Computed values

| Compound | Space group | Case | Method | E<sub>bind</sub> for Ag<sub>Zn</sub><sup>×</sup> + H<sub>i</sub><sup>•</sup> → (Ag<sub>Zn</sub>-H<sub>i</sub>)<sup>•</sup> (positive if bound) [eV] | E<sub>bind</sub> for Ag<sub>Zn</sub>′ + H<sub>i</sub><sup>•</sup> → (Ag<sub>Zn</sub>-H<sub>i</sub>)<sup>×</sup> (positive if bound) [eV] | E<sub>bind</sub> for Ag<sub>Zn</sub>′ + H<sub>i</sub>′ → (Ag<sub>Zn</sub>-H<sub>i</sub>)′′ (positive if bound) [eV] |
|---|---|---|---|---|---|---|
| zinc-blende ZnS | F-43m | Ag on Zn's site next to interstitial H | DFT-HSE06 | 0.60 | 1.12 | -0.49 |